First-principles data

| Compound | Space group | Case | Functional | Remark | Result |
|---|---|---|---|---|---|
| glassy In₁₅Ge₂₁Te₆₄ | - | - | r2SCAN+rVV10 | a learned potential made the glass; this method failed its lab check; its conductivities tend to be low | AF thermal conductivity at 100 K 0.130 W/(m K); AF thermal conductivity at 150 K 0.134 W/(m K); AF thermal conductivity at 200 K 0.136 W/(m K); AF thermal conductivity at 250 K 0.137 W/(m K); AF thermal conductivity at 400 K 0.138 W/(m K); AF thermal conductivity at 500 K 0.139 W/(m K) |
| SiGe | Pmma | - | HSEsol | - | theoretical lowest direct bandgap 1.107 eV |
| Ag₂Al₄Ba | Cmmm | - | r2SCAN meta-GGA | - | reflectance (λ = 450 nm) 68 %; reflectance (λ = 550 nm) 69 %; reflectance (λ = 633 nm) 70 %; reflectance (λ = 650 nm) 70 % |
| O₆PbV₂ | C2/m | - | DFT (PBEsol) | - | volume per atom 15 Å³/atom |
| hexagonal ZnO (11-20) with a trigonal Rb₂PtC₂ (10-10) overlayer | - | - | r2SCAN+rVV10 | - | work of separation per unit area 0.71 J/m^2; shortest nearest-neighbour distance across the interface 2.63 angstrom; dipole potential step across the interface -2.90 eV |
| C₇H₂Ag₂O₆ | C2/c | electrons in the conduction band | r2SCAN + spin-orbit coupling | The electrons are so heavy that they may hop rather than move in bands, which the calculation assumes | thermopower at 300 K for a doping level of 1e+18 cm⁻³ -773 uV/K; thermopower at 300 K for a doping level of 1e+19 cm⁻³ -575 uV/K; thermopower at 300 K for a doping level of 1e+20 cm⁻³ -376 uV/K; thermopower at 300 K for a doping level of 1e+21 cm⁻³ -179 uV/K |
| AlIr₂NiTi₃Zn₂ | Amm2 | - | r2SCAN meta-GGA | - | volume magnetization μ0M 0.017 T; P(EF) -1 % |
| RhS₄Sn | C2/m | - | r2SCAN+rVV10 | - | product of resistivity and electron mean free path along the least favourable axis 56.3 ×10⁻¹⁶ Ω m² |
| BaO₈S₂Zn | P-3 | - | r2SCAN meta-GGA | - | E_form -2.0 eV/atom |
| Ba₂CaS₆Sr₃ | C2/m | - | r2SCAN+rVV10 | - | splitting of the top two valence bands 0.00 eV |
| F₄Tl₂Zn | I4/mmm | - | HSE06 hybrid DFT | - | theoretical band gap 4.9 eV |
| AuP₂PdSr₂ | P-6m2 | - | r2SCAN meta-GGA | - | reflectance (λ = 450 nm) 39 %; reflectance (λ = 550 nm) 40 %; reflectance (λ = 633 nm) 28 %; reflectance (λ = 650 nm) 26 % |